Computed values

Q: What does r2SCAN meta-GGA give for Sc3Zr6C8 [P1, No. 1]?
A: The net magnetization is 0.05 μ_B/atom.

Q: What does r2SCAN meta-GGA give for InGa2AlO6 [P2_1/c, No. 14]?
A: The net magnetization is 0.00 μ_B/atom.

Q: What does DFT-LDA give for TiCrIrZn [F-43m, No. 216] (spins parallel)?
A: The net magnetization is 0.71 μ_B/atom.

Task: estimate the LAK result for SrMnO3 [R-3c, No. 167] (remark: not the ground state).
Answer: net magnetization 0.61 μ_B/atom

Task: estimate the r2SCAN+U result for LiPuVF6 [P-31c].
Answer: net magnetization 0.00 μ_B/atom

Q: What does r2SCAN+U give for BiFeO3 [R3m]?
A: The net magnetization is 0.00 μ_B/atom.
Experimentally, BiFeO3 (perovskite) has a saturation moment per atom of 0.01 μB (in a saturating field, 5 K, weak ferromagnetism of canted antiferromagnet, epitaxial film, SQUID magnetometry).

Task: estimate the r2SCAN+rVV10 result for CsHg2Cl5 [P2_1/m, No. 11].
Answer: net magnetization 0.00 μ_B/atom

Q: What does r2SCAN meta-GGA give for MgPt3O4 [Cmmm, No. 65]?
A: The net magnetization is 0.00 μ_B/atom.